First-principles data

- Heusler LiNi2Sn: DFT (r2SCAN) interband ε2 (0.5 eV) 11, interband ε2 (0.75 eV) 7.0, interband ε2 (1 eV) 9.3, interband ε2 (1.25 eV) 11, interband ε2 (1.5 eV) 12, interband ε2 (2 eV) 10